| Compound | Symmetry | Case | Theory | Remark | Result |
|---|---|---|---|---|---|
| Mn$_{4}$Nb$_{3}$Ti | P4/mmm | - | r2SCAN | - | field gradient Vzz (Ti) -0.44 ×10²¹ V/m²; field gradient's asymmetry (Ti) 0.00; quadrupole coupling size (Ti) 2.63 MHz; highest NQR line (Ti) 0.563 MHz |
| LiCa2AtO6 | R-3 | - | r2SCAN | - | nearest neighbours (At–O) 1.98 Å; nearest neighbours (Li–O) 2.13 Å; nearest neighbours (Ca–O) 2.32 Å |
| In$_{2}$Sc | Pnma | - | r2SCAN | - | mean Bader basin volume (Sc) 13.5 Å³; mean Bader basin volume (In) 27.7 Å³ |
| Nb4VW5 | P4/mmm | - | r2SCAN | - | resistivity times mean free path along worst axis 8.99 ×10⁻¹⁶ Ω m² |
| Ge$_{2}$S$_{5}$Sb$_{2}$ | P$\bar{3}$m1 | - | HSE06 + SOC | - | undoped Seebeck coefficient (600 K) -52 μV/K; undoped Seebeck coefficient (900 K) -63 μV/K |
| CCl$_{8}$Sc$_{5}$ | C2/m | - | r2SCAN | - | states at the Fermi level per eV per atom of its element (Sc 3d) 0.78; states at the Fermi level per eV per atom of its element (C 2p) 0.026; states at the Fermi level per eV per atom of its element (Cl 3p) 0.026 |
| In$_{2}$STe$_{2}$ | Imm2 | at T = 600 K | r2SCAN+rVV10 | - | lattice thermal conductivity 1.3 W/(m K); isotopically pure lattice thermal conductivity 1.3 W/(m K); lattice thermal conductivity in 100 nm grains 0.99 W/(m K); lattice thermal diffusivity 1.0 mm²/s; isochoric heat capacity 1.25 MJ/(m³ K); heat capacity weighted anharmonic linewidth percent of frequency 6.5 |
| C$_{4}$H$_{12}$N$_{2}$O$_{13}$Sr$_{2}$ | P$\bar{1}$ | - | r2SCAN+rVV10 | - | distance to the next valence band 0.05 eV |
| InAs (100) with a Mo$_{8}$P$_{5}$ overlayer | - | - | r2SCAN with HSE06 band edges | this method failed its lab check | electron barrier -0.30 eV; hole barrier 0.55 eV |
| CdGeP$_{2}$ (cadmium germanium diphosphide) | Cm | - | r2SCAN | doubtful: it includes the strain energy of another functional's geometry | energy relative to the I-42d order 166.3 meV/atom |
| Au$_{2}$InPt | I4/mmm | - | LDA | - | theoretical band gap 0.00 eV |
| BaGa2TeO6 | C2/c | - | r2SCAN | - | electron density of states mass 5.6 m_e; effective density of conduction states at 300 K 3.3e+20 per cm³; distance to the next conduction band 0.19 eV; hole mass 4.9 m_e; hole density of states mass 8.3 m_e; effective density of valence states at 300 K 6e+20 per cm³ |
| Br$_{2}$INa$_{3}$ | Immm | - | r2SCAN+rVV10 | - | field gradient Vzz (I) -3.37 ×10²¹ V/m²; field gradient's asymmetry (I) 0.61; quadrupole coupling size (I) 56.0 MHz; highest NQR line (I) 15.8 MHz; field gradient Vzz (Br) 1.02 ×10²¹ V/m²; field gradient's asymmetry (Br) 0.53 |
| LaVN3 | P1 | - | AMSET without the carriers' screening of phonons (r2SCAN's bands fitted to HSE06's, with spin-orbit coupling) | - | share of polar phonons in the pure crystal's scattering of electrons at 900 K 90 %; ratio of the best axis's peak power factor with electrons at 900 K by AMSET to the worst axis's at that doping 9.1; peak power factor with electrons at 900 K by AMSET along the best axis 15.6 μW/(cm K²); conductivity with 10¹⁹ electrons per cm³ at 900 K by AMSET 3 S/cm; mobility with 10¹⁹ electrons per cm³ at 900 K by AMSET 2 cm²/(V s) |
| Ag$_{8}$Ca$_{3}$ | Im$\bar{3}$m | - | r2SCAN | - | shear modulus 20.3 GPa; Young's modulus 54.4 GPa; Poisson ratio 0.34; density 6.69 g/cm³; hydrostatic bulk modulus 56.1 GPa; universal anisotropy index 0.34 |
| C$_{3}$Nb$_{3}$W | R3m | - | optB86b-vdW | - | density of states within about 0.2 eV of the Fermi level 0.386 states/eV per atom |
| AsCa$_{2}$Ge$_{3}$Ni$_{4}$ | P4mm | - | r2SCAN | - | electrons per atom (filled shells, Ni 3d) 8.9; band centre from the Fermi level (filled shells, Ni 3d) -2.08 eV; electrons per atom (filled shells, Ge 4s) 1.5; band centre from the Fermi level (filled shells, Ge 4s) -9.14 eV; electrons per atom (filled shells, Ge 4p) 3.3; band centre from the Fermi level (filled shells, Ge 4p) -3.41 eV |
| Cu$_{2}$F$_{6}$Fe | P2$_{1}$/c | - | HSE06 | - | theoretical least direct gap 1.48 eV |
| GeLiZn | P$\bar{6}$m2 | - | r2SCAN | - | shear modulus 38.7 GPa; Young's modulus 95.4 GPa; Poisson ratio 0.23; density 4.99 g/cm³; hydrostatic bulk modulus 57.7 GPa; universal anisotropy index 0.44 |
| ClLuO$_{4}$W | P$\bar{1}$ | - | r2SCAN | - | field gradient Vzz (Cl) 4.37 ×10²¹ V/m²; field gradient's asymmetry (Cl) 0.78; quadrupole coupling size (Cl) 8.64 MHz; highest NQR line (Cl) 4.74 MHz |
| CdO$_{6}$Sn$_{2}$Sr | R$\bar{3}$ | - | HSE06 | - | formation energy -1.84 eV per atom |
| CaCrF6 | R-3 | - | r2SCAN+U | - | rms displacement at 298 K (Ca, c) 0.122 Å; rms displacement at 298 K (Ca, perpendicular to c) 0.141 Å; rms displacement at 298 K (Cr, c) 0.105 Å; rms displacement at 298 K (Cr, perpendicular to c) 0.124 Å; rms displacement at 298 K (F, c) 0.160 Å; rms displacement at 298 K (F, perpendicular to c) 0.166 Å |
| Au$_{6}$Ca$_{5}$Mg | Immm | - | r2SCAN | - | field gradient Vzz (Mg) 0.33 ×10²¹ V/m²; field gradient's asymmetry (Mg) 0.04; quadrupole coupling size (Mg) 1.58 MHz; highest NQR line (Mg) 0.473 MHz |
| AgAlCd$_{2}$O$_{4}$ | I$\bar{4}$2m | - | r2SCAN | - | highest polar longitudinal frequency 758 cm-1 |